Computed values

Crystal & System & Functional & Binding energy of the two layers [J/m²] \\
\hline
GaS & 2D sheet, double layer, interlayer rotation 180°, S–S eclipsed across the interface & PBE+D3(BJ) & 0.195 \\